Calculated properties

With vdW-DF3-opt1, we obtain for wurtzite SiC a conventional cell volume of 41.86 Å³ and a number of atoms in the cell of 4.
With r²SCAN, we obtain for RbNbF6 [R-3, No. 148] a conventional cell volume (hexagonal axes) of 388.1 Å³ and a number of atoms in the cell of 24.
With SOGGA, we obtain for BaTiSe3 [P4mm] a conventional cell volume (5 atoms) of 123.0 Å³.
Calculations on TaOI2 [C2/m, No. 12] with rVV10 yield a conventional cell volume (16 atoms) of 438.9 Å³.
With r²SCAN, we obtain for SrPo [Fm-3m] a conventional cell volume (8 atoms) of 322.7 Å³.
With PET-OMat-S (machine-learned potential), we obtain for Ni2Ge [P63/mmc] a conventional cell volume of 71.08 Å³ and a number of formula units Z of 2.
Calculations on TiNbNi2 [Pm, No. 6] with r²SCAN yield a conventional cell volume (52 atoms) of 706.2 Å³ and a volume per atom of 13.58 Å³.
Calculations on ScIn3N4 [P-43m, No. 215] with LDA yield a conventional cell volume of 117.4 Å³ and a number of atoms in the cell of 8.
With r²SCAN0, we obtain for perovskite KMgF3 [Pm-3m, No. 221] a conventional cell volume of 61.90 Å³ and a number of atoms in the cell of 5.
Calculations on ZrNbNi2Si4 [P4mm, No. 99] with SevenNet-l3i5 (machine-learned potential) yield a conventional cell volume (Z = 1) of 115.5 Å³.
With r²SCAN, we obtain for MnMo2N3 [P4/mmm, No. 123] a conventional cell volume of 65.16 Å³ and a number of formula units Z of 1.
With AM05, we obtain for RuIrGeV [P4mm] a conventional cell volume of 53.96 Å³ and a number of formula units Z of 1.